Computed values

At the r²SCAN level, PbSe<sub>2</sub> (space group I4/mcm, tetragonal) shows a unit cell volume (Z = 4) of 327.3 Å³.
At the PBEsol level, InAl4NP4 (space group R3m) shows a unit cell volume (hexagonal axes, 30 atoms) of 577.0 Å³.
At the PET-OMat-S (machine-learned potential) level, CuIrMg<sub>4</sub> (space group P4/mmm, tetragonal) shows a unit cell volume (Z = 1) of 103.5 Å³.
At the r²SCAN level, As<sub>3</sub>Ga<sub>4</sub>Ge (space group I-42m, tetragonal) shows a unit cell volume of 366.9 Å³ and a number of atoms in the cell of 16.
According to r²SCAN, Cs<sub>2</sub>NiO<sub>3</sub> (space group C2/c, monoclinic) has a unit cell volume of 592.3 Å³ and a number of atoms in the cell of 24.
At the r²SCAN+rVV10 level, Cu<sub>4</sub>SiSnTe<sub>6</sub> (space group P1, triclinic) shows a unit cell volume of 322.8 Å³ and a number of atoms in the cell of 12.
At the r²SCAN+U level, CoFeO<sub>6</sub>Sr<sub>2</sub> (space group I4/mmm, tetragonal) shows a unit cell volume of 228.0 Å³ and a number of atoms in the cell of 20.
According to r²SCAN+SOC, La2CuAgPt4Zn4 (space group P2/m) has a unit cell volume of 214.8 Å³ and a number of atoms in the cell of 12.
According to EAM (force field), Mo<sub>4</sub>Ti<sub>3</sub> (space group I4/mmm, tetragonal) has a unit cell volume of 227.7 Å³ and a number of formula units Z of 2.
According to r²SCAN+rVV10, La2GeI2 (space group C2/m) has a unit cell volume of 375.0 Å³ and a number of atoms in the cell of 10.
At the SCAN level, Al<sub>4</sub>As<sub>3</sub>Sb (space group P-43m, cubic) shows a unit cell volume (8 atoms) of 194.8 Å³ and a volume per atom of 24.36 Å³.
According to HSE06, H<sub>6</sub>NiPdRb<sub>2</sub> (space group P-3m1, trigonal) has a unit cell volume (10 atoms) of 153.2 Å³ and a volume per atom of 15.32 Å³.